Compound; Symmetry; Theory; Result
Sr2LaAu6; P6/mmm, No. 191; r2SCAN meta-GGA; "mean Bader basin volume (Sr) 18.5 Å³; mean Bader basin volume (La) 22.2 Å³; mean Bader basin volume (Au) 27.6 Å³"
alpha-KrF2; -; r2SCAN+rVV10; "mean Bader basin volume (Kr) 23.5 Å³; mean Bader basin volume (F) 14.6 Å³"
V3NiIr2; Cmmm, No. 65; r2SCAN meta-GGA; "mean Bader basin volume (V) 9.5 Å³; mean Bader basin volume (Ni) 12.3 Å³; mean Bader basin volume (Ir) 18.7 Å³"
Li2YAsO; P4/mmm; r2SCAN meta-GGA; "mean Bader basin volume (Li) 3.5 Å³; mean Bader basin volume (Y) 14.2 Å³; mean Bader basin volume (As) 38.2 Å³; mean Bader basin volume (O) 16.9 Å³"
ordered CaSe0.75S0.25; P4/mmm, No. 123; r2SCAN+rVV10; "mean Bader basin volume (Ca) 13.6 Å³; mean Bader basin volume (Se) 37.1 Å³; mean Bader basin volume (S) 34.6 Å³"
BaGa2TeO6; C2/c; r2SCAN meta-GGA; "mean Bader basin volume (Ba) 23.2 Å³; mean Bader basin volume (Ga) 9.3 Å³; mean Bader basin volume (Te) 17.7 Å³; mean Bader basin volume (O) 16.1 Å³"
MgV8O20; Pm, No. 6; r2SCAN+U+rVV10; "mean Bader basin volume (Mg) 5.0 Å³; mean Bader basin volume (V) 7.0 Å³; mean Bader basin volume (O) 14.7 Å³"
SrPd2Ag10; Fmmm; r2SCAN meta-GGA; "mean Bader basin volume (Sr) 19.0 Å³; mean Bader basin volume (Pd) 18.2 Å³; mean Bader basin volume (Ag) 18.9 Å³"
SrLaFeVO6; P1, No. 1; r2SCAN+U; "mean Bader basin volume (Sr) 15.2 Å³; mean Bader basin volume (La) 17.5 Å³; mean Bader basin volume (Fe) 7.2 Å³; mean Bader basin volume (V) 6.7 Å³; mean Bader basin volume (O) 12.0 Å³"
Sm2Cu2In; P4/mbm, No. 127; r2SCAN meta-GGA; "mean Bader basin volume (Sm) 19.9 Å³; mean Bader basin volume (Cu) 20.5 Å³; mean Bader basin volume (In) 29.4 Å³"
YPTe; Pnma, No. 62; r2SCAN meta-GGA; "mean Bader basin volume (Y) 15.2 Å³; mean Bader basin volume (P) 23.0 Å³; mean Bader basin volume (Te) 34.5 Å³"
Sc3P; Pnma, No. 62; r2SCAN meta-GGA; "mean Bader basin volume (Sc) 17.9 Å³; mean Bader basin volume (P) 28.8 Å³"
Sr2SbCl; I41/amd, No. 141; r2SCAN+rVV10; "mean Bader basin volume (Sr) 21.4 Å³; mean Bader basin volume (Sb) 56.6 Å³; mean Bader basin volume (Cl) 36.6 Å³"
YNi3Cu9; C2/m, No. 12; r2SCAN meta-GGA; "mean Bader basin volume (Y) 14.2 Å³; mean Bader basin volume (Ni) 12.1 Å³; mean Bader basin volume (Cu) 12.5 Å³"
Y6AuSe5; C2/m; r2SCAN meta-GGA; "mean Bader basin volume (Y) 16.0 Å³; mean Bader basin volume (Au) 37.5 Å³; mean Bader basin volume (Se) 32.2 Å³"
Zr6Co16Si7 G phase; -; r2SCAN meta-GGA; "mean Bader basin volume (Zr) 14.1 Å³; mean Bader basin volume (Co) 12.2 Å³; mean Bader basin volume (Si) 12.7 Å³"
TlMgSbTe3; P21/m, No. 11; r2SCAN+rVV10; "mean Bader basin volume (Tl) 32.2 Å³; mean Bader basin volume (Mg) 7.2 Å³; mean Bader basin volume (Sb) 25.9 Å³; mean Bader basin volume (Te) 45.0 Å³"
PdAuF4; C2/c, No. 15; r2SCAN meta-GGA; "mean Bader basin volume (Pd) 13.3 Å³; mean Bader basin volume (Au) 21.4 Å³; mean Bader basin volume (F) 14.6 Å³"
CsRb2PbBr5; Immm; r2SCAN+rVV10; "mean Bader basin volume (Cs) 44.4 Å³; mean Bader basin volume (Rb) 29.8 Å³; mean Bader basin volume (Pb) 23.6 Å³; mean Bader basin volume (Br) 44.7 Å³"
Cr2VS4; Pbam, No. 55; r2SCAN meta-GGA; "mean Bader basin volume (Cr) 9.6 Å³; mean Bader basin volume (V) 10.0 Å³; mean Bader basin volume (S) 22.3 Å³"
NbV2Sn; Ama2, No. 40; r2SCAN meta-GGA; "mean Bader basin volume (Nb) 17.5 Å³; mean Bader basin volume (V) 13.3 Å³; mean Bader basin volume (Sn) 22.8 Å³"
BaMgSbF; P4/nmm, No. 129; r2SCAN+rVV10; "mean Bader basin volume (Ba) 26.2 Å³; mean Bader basin volume (Mg) 7.3 Å³; mean Bader basin volume (Sb) 53.8 Å³; mean Bader basin volume (F) 15.2 Å³"
MnRh5Zn2; I4/mmm; r2SCAN meta-GGA; "mean Bader basin volume (Mn) 9.8 Å³; mean Bader basin volume (Rh) 15.4 Å³; mean Bader basin volume (Zn) 10.8 Å³"
Li2Rh3B2; Pbam, No. 55; r2SCAN meta-GGA; "mean Bader basin volume (Li) 3.2 Å³; mean Bader basin volume (Rh) 18.4 Å³; mean Bader basin volume (B) 7.7 Å³"